Calculated properties

Compound; Symmetry; Theory; Remark; Total spin moment per formula unit [μB]
NaIrO3; Fd-3m, No. 227; DFT-PBE; -; 0.00
Hg2CoMoO6; P-1, No. 2; r2SCAN+U; -; 0.00
ZrCl2; Pnma; r2SCAN+rVV10; -; 0.00
Y2Zr2N3; C2/m, No. 12; DFT-r2SCAN; -; 0.00
CaTi2N2Cl4; C2/m, No. 12; r2SCAN+rVV10; -; 0.00
ScTi2O5; C2/c, No. 15; DFT-r2SCAN; the magnetic order is undecided; 1.00
Y5AlTe4; C2/m, No. 12; DFT-r2SCAN; -; 0.00
Sr2YFe3O8; P4/mmm, No. 123; r2SCAN+U; -; 0.00
TlLu7Ta8O32; C2; r2SCANh; -; 0.00
Sr12MgZn6; Im-3, No. 204; DFT-r2SCAN; -; 1.04
A15 V3Sn; -; DFT-PBE; -; 0.00
KCrAs2Se7; C2; DFT-r2SCAN; -; 0.00